compound	space group	case	method	remark	result
Ca2NdNbO6	P2_1	-	HSE06 hybrid DFT	4f levels left out	theoretical least direct gap 5.50 eV
SrLaTcN4	P2_1/m	-	r2SCAN meta-GGA	-	hole mass (at 11° from [10−1]) 6.3 m_e; hole mass (along b) 6.6 m_e; hole mass (at 20° from [101]) 8.5 m_e
Zn3BeSe4	P-43m	-	r2SCAN meta-GGA	-	mean static permittivity 9.0; mean polar phonon 35 meV; mean phonon 24 meV
GeTe	Pnma	600 K	r²SCAN+rVV10	-	cubic forces at classical thermal displacements percent of harmonic 29; four phonon percent of heat carrying phonons scattering 29; tunnelling percent of conductivity 6